## Mg₃Zr (No. 129)
r²SCAN results
density of states at the Fermi level: 0.55 per eV per atom

## MgFe2O4 (C2/m)
r2SCAN+U results
total magnetic moment per atom: 0.00 μ_B/atom
experiment: MgFe2O4 (spinel, Fd-3m): saturation moment per atom = 0.157 μB

## Ca₂TiWO₆ (No. 2)
r2SCAN+U shifted to the HSE06 gap results
long-wavelength refractive index: 2.62
high-frequency dielectric constant ε_∞: 6.85
Δn(λ → ∞): 0.148
Δn(589 nm): 0.445
direct optical absorption onset E_onset at 1 μm⁻¹: 1.36 eV

## KSn₄(PO₄)₃ (No. 161), 300 K
r²SCAN results
isochoric volumetric heat capacity: 1.71 MJ/(m³ K)